Computed values

- CoAlNi<sub>2</sub> (R3m): PET-OMat-S (machine-learned potential) unit cell volume (hexagonal axes, Z = 3) 138.4 Å³
- In<sub>6</sub>AlP<sub>3</sub>As<sub>4</sub> (R3m): SevenNet-l3i5 (machine-learned potential) unit cell volume (hexagonal axes) 921.9 Å³, number of formula units Z 3
- GaBAs<sub>2</sub> (F-43m): DFT-PBEsol unit cell volume 1156 Å³, number of atoms in the cell 64
- Sc3RhO6 (R-3): hybrid DFT (HSE06) unit cell volume (hexagonal axes) 692.4 Å³, number of formula units Z 6
- LaAlBi<sub>2</sub> (P6/mmm): DFT-PBEsol unit cell volume (Z = 6) 695.5 Å³
- Rh<sub>4</sub>AuCd<sub>3</sub> (P4/mmm): DFT (r2SCAN) unit cell volume (Z = 1) 130.0 Å³, volume per atom 16.25 Å³
- NiAgAl<sub>3</sub> (P3m1): DFT-PBEsol unit cell volume (5 atoms) 76.49 Å³
- Ta3Ti3Ir2 (R32): hybrid DFT (HSE06) unit cell volume (hexagonal axes) 386.4 Å³, number of atoms in the cell 24
- SnSi<sub>4</sub>Ge<sub>5</sub> (I-4): DFT (r2SCAN) unit cell volume 450.9 Å³, number of formula units Z 2
- BiPa<sub>4</sub>Te<sub>3</sub> (Im-3m): DFT-PBEsol unit cell volume 403.0 Å³, number of atoms in the cell 16
- PtSnO (P-1): r2SCAN+rVV10 unit cell volume 1078 Å³, number of formula units Z 24
- Zn<sub>2</sub>TeS (P-4m2): MACE-MPA-0+D3(BJ) (machine-learned potential) unit cell volume 95.27 Å³, number of formula units Z 1
- Zr<sub>2</sub>SiN<sub>4</sub> (Fd-3m): r2SCANh unit cell volume 657.4 Å³, number of formula units Z 8
- NH<sub>4</sub>Mo<sub>3</sub>S<sub>6</sub>·NH<sub>3</sub> (Pm): r2SCAN+rVV10 unit cell volume (Z = 1) 240.1 Å³
- GeSSe (P3m1): PBE+D3(BJ) unit cell volume (Z = 1) 62.26 Å³
- SiGe (Cm): DFT-PBE unit cell volume 530.2 Å³, number of formula units Z 12
- Hf<sub>2</sub>SiAs<sub>3</sub> (P-4m2): r2SCAN+rVV10 unit cell volume 107.6 Å³, number of atoms in the cell 6, volume per atom 17.93 Å³
- DyAs (Fm-3m): DFT-PBEsol unit cell volume 188.3 Å³, number of formula units Z 4
- Ta4Ni (Fmmm): MACE-MPA-0 (machine-learned potential) unit cell volume (Z = 4) 333.6 Å³, volume per atom 16.68 Å³
- lutetium sesquioxide (Lu<sub>2</sub>O<sub>3</sub>) (P-3m1): DFT (r2SCAN) unit cell volume (Z = 1) 63.62 Å³, volume per atom 12.72 Å³
- SrCaHf<sub>2</sub>O<sub>6</sub> (Pmm2): DFT-PBEsol unit cell volume 136.8 Å³, number of atoms in the cell 10
- Cu<sub>2</sub>Se<sub>3</sub>O<sub>6</sub> (P-1): r2SCAN+rVV10 unit cell volume (22 atoms) 336.8 Å³
- HgZnS<sub>2</sub> (P3m1): PET-OMat-S (machine-learned potential) unit cell volume (4 atoms) 93.68 Å³
- MgCd<sub>2</sub>Se<sub>3</sub> (P3m1): WC unit cell volume (6 atoms) 164.6 Å³